DFT results

| Crystal | Symmetry | Method | Cell volume V (Z = 2) [Å³] | Volume per atom [Å³] |
|---|---|---|---|---|
| BaBi | P-6m2 | SG4 | 175.1 | 43.78 |